First-principles data

crystal, symmetry, case, theory, mean density of states in a window of roughly ±0.2 eV centred on EF [states/eV per atom]
Cu, R-3m, "(10-11) surface, 10.8 Å film", r2SCAN meta-GGA, 0.288